First-principles data

r2SCAN+rVV10 run on SbPO4 [No. 11] finished: mean Bader atomic volume of antimony = 18.2 Å^3, mean Bader atomic volume of phosphorus = 2.8 Å^3, mean Bader atomic volume of oxygen = 14.9 Å^3
r²SCAN run on LaSc5Ru6 [No. 71] finished: mean Bader atomic volume of lanthanum = 18.3 Å^3, mean Bader atomic volume of scandium = 10.2 Å^3, mean Bader atomic volume of ruthenium = 22.5 Å^3
r2SCAN+U run on CsBa2Cr2F11 [I4/mmm] finished: mean Bader atomic volume of cesium = 36.6 Å^3, mean Bader atomic volume of barium = 22.9 Å^3, mean Bader atomic volume of chromium = 7.4 Å^3, mean Bader atomic volume of fluorine = 14.9 Å^3
r²SCAN run on Ni3RuGa4 [No. 123] finished: mean Bader atomic volume of nickel = 12.2 Å^3, mean Bader atomic volume of ruthenium = 16.0 Å^3, mean Bader atomic volume of gallium = 11.6 Å^3
r²SCAN run on SrPd3As2 [No. 12] finished: mean Bader atomic volume of strontium = 17.7 Å^3, mean Bader atomic volume of palladium = 18.7 Å^3, mean Bader atomic volume of arsenic = 19.7 Å^3
r²SCAN run on Li2CdGeCl6 [R3] finished: mean Bader atomic volume of lithium = 3.8 Å^3, mean Bader atomic volume of cadmium = 16.2 Å^3, mean Bader atomic volume of germanium = 16.6 Å^3, mean Bader atomic volume of chlorine = 30.0 Å^3
r²SCAN run on RbLi4Ag3F12 [No. 204] finished: mean Bader atomic volume of rubidium = 19.8 Å^3, mean Bader atomic volume of lithium = 3.0 Å^3, mean Bader atomic volume of silver = 14.4 Å^3, mean Bader atomic volume of fluorine = 12.9 Å^3
r²SCAN run on Mg3Ga4Al [No. 51] finished: mean Bader atomic volume of magnesium = 6.6 Å^3, mean Bader atomic volume of gallium = 26.9 Å^3, mean Bader atomic volume of aluminum = 17.4 Å^3
r2SCAN+rVV10 run on Sr5Sn2As6 [Pbam] finished: mean Bader atomic volume of strontium = 20.0 Å^3, mean Bader atomic volume of tin = 24.4 Å^3, mean Bader atomic volume of arsenic = 37.5 Å^3
r2SCAN+rVV10 run on C8H5ClO3 [No. 14] finished: mean Bader atomic volume of carbon = 8.7 Å^3, mean Bader atomic volume of hydrogen = 4.9 Å^3, mean Bader atomic volume of oxygen = 16.6 Å^3, mean Bader atomic volume of chlorine = 28.8 Å^3
r2SCAN+U run on KNpF6 [No. 163] finished: mean Bader atomic volume of potassium = 20.0 Å^3, mean Bader atomic volume of neptunium = 15.2 Å^3, mean Bader atomic volume of fluorine = 18.1 Å^3
r2SCAN+U run on YbCoB5O10 [P21/c] finished: mean Bader atomic volume of ytterbium = 12.2 Å^3, mean Bader atomic volume of cobalt = 9.7 Å^3, mean Bader atomic volume of boron = 1.3 Å^3, mean Bader atomic volume of oxygen = 12.2 Å^3
r²SCAN run on Nb3WIr4 [Pmmm] finished: mean Bader atomic volume of niobium = 12.4 Å^3, mean Bader atomic volume of tungsten = 14.0 Å^3, mean Bader atomic volume of iridium = 18.4 Å^3
r²SCAN run on LaRh2Sb2 [No. 129] finished: mean Bader atomic volume of lanthanum = 22.4 Å^3, mean Bader atomic volume of rhodium = 20.9 Å^3, mean Bader atomic volume of antimony = 22.3 Å^3
r²SCAN run on HoMo2SbO9 [No. 15] finished: mean Bader atomic volume of holmium = 12.7 Å^3, mean Bader atomic volume of molybdenum = 10.9 Å^3, mean Bader atomic volume of antimony = 22.3 Å^3, mean Bader atomic volume of oxygen = 15.9 Å^3
r²SCAN run on Ga4Sb2O9 [No. 55] finished: mean Bader atomic volume of gallium = 7.7 Å^3, mean Bader atomic volume of antimony = 19.8 Å^3, mean Bader atomic volume of oxygen = 13.5 Å^3
r²SCAN run on LaZn5Ga7 [No. 44] finished: mean Bader atomic volume of lanthanum = 22.3 Å^3, mean Bader atomic volume of zinc = 15.3 Å^3, mean Bader atomic volume of gallium = 18.2 Å^3
r2SCAN+rVV10 run on SrLaAsS [No. 160] finished: mean Bader atomic volume of strontium = 19.6 Å^3, mean Bader atomic volume of lanthanum = 22.6 Å^3, mean Bader atomic volume of arsenic = 38.5 Å^3, mean Bader atomic volume of sulfur = 34.1 Å^3
r²SCAN run on Hf3GeP2 [Immm] finished: mean Bader atomic volume of hafnium = 13.6 Å^3, mean Bader atomic volume of germanium = 24.0 Å^3, mean Bader atomic volume of phosphorus = 22.9 Å^3
r²SCAN run on Zr2Ni3RhSi4 [P-4m2] finished: mean Bader atomic volume of zirconium = 13.7 Å^3, mean Bader atomic volume of nickel = 14.2 Å^3, mean Bader atomic volume of rhodium = 18.7 Å^3, mean Bader atomic volume of silicon = 12.6 Å^3
r2SCAN+rVV10 run on Cs3Na2I3Br2 [No. 139] finished: mean Bader atomic volume of cesium = 43.3 Å^3, mean Bader atomic volume of sodium = 9.6 Å^3, mean Bader atomic volume of iodine = 64.1 Å^3, mean Bader atomic volume of bromine = 45.5 Å^3
r²SCAN run on YW2Si2 [No. 139] finished: mean Bader atomic volume of yttrium = 14.9 Å^3, mean Bader atomic volume of tungsten = 18.1 Å^3, mean Bader atomic volume of silicon = 18.3 Å^3
r2SCAN+rVV10 run on CH5PO3N2 [P-1] finished: mean Bader atomic volume of carbon = 7.0 Å^3, mean Bader atomic volume of hydrogen = 2.2 Å^3, mean Bader atomic volume of phosphorus = 3.4 Å^3, mean Bader atomic volume of oxygen = 17.0 Å^3, mean Bader atomic volume of nitrogen = 15.5 Å^3
r²SCAN run on Mg2RhSn2 [C2/m] finished: mean Bader atomic volume of magnesium = 7.2 Å^3, mean Bader atomic volume of rhodium = 29.2 Å^3, mean Bader atomic volume of tin = 31.8 Å^3
r2SCAN+U+rVV10 run on NiRh2F12 [No. 2] finished: mean Bader atomic volume of nickel = 8.4 Å^3, mean Bader atomic volume of rhodium = 9.6 Å^3, mean Bader atomic volume of fluorine = 12.8 Å^3
r²SCAN run on CrZr3S6 [No. 148] finished: mean Bader atomic volume of chromium = 11.1 Å^3, mean Bader atomic volume of zirconium = 12.8 Å^3, mean Bader atomic volume of sulfur = 25.9 Å^3
r2SCAN+rVV10 run on Fr6Br3Cl2 [No. 12] finished: mean Bader atomic volume of francium = 51.6 Å^3, mean Bader atomic volume of bromine = 49.0 Å^3, mean Bader atomic volume of chlorine = 40.9 Å^3
r²SCAN run on IrPd2Zn5 [No. 139] finished: mean Bader atomic volume of iridium = 20.4 Å^3, mean Bader atomic volume of palladium = 16.2 Å^3, mean Bader atomic volume of zinc = 11.6 Å^3
r²SCAN run on Hf2PN [No. 194] finished: mean Bader atomic volume of hafnium = 12.3 Å^3, mean Bader atomic volume of phosphorus = 20.9 Å^3, mean Bader atomic volume of nitrogen = 12.7 Å^3
r²SCAN run on MgFe2Rh3 [No. 123] finished: mean Bader atomic volume of magnesium = 5.2 Å^3, mean Bader atomic volume of iron = 10.3 Å^3, mean Bader atomic volume of rhodium = 19.2 Å^3
r²SCAN run on Ag8SeS2 [C2/m] finished: mean Bader atomic volume of silver = 18.5 Å^3, mean Bader atomic volume of selenium = 25.5 Å^3, mean Bader atomic volume of sulfur = 21.8 Å^3
r2SCAN+rVV10 run on MgPaI6 [No. 12] finished: mean Bader atomic volume of magnesium = 6.7 Å^3, mean Bader atomic volume of protactinium = 22.3 Å^3, mean Bader atomic volume of iodine = 48.9 Å^3